Simulation summary

compound & space group & method & result \\
\hline
Sr2Cu3Au & Fmmm & r2SCAN & Bader volume averaged over Sr sites 19.5 Å^3; Bader volume averaged over Cu sites 22.3 Å^3; Bader volume averaged over Au sites 31.5 Å^3 \\
tetragonal Pt3Y2Ca & P4/mmm & r2SCAN & Bader volume averaged over Ca sites 13.2 Å^3; Bader volume averaged over Y sites 14.1 Å^3; Bader volume averaged over Pt sites 28.6 Å^3 \\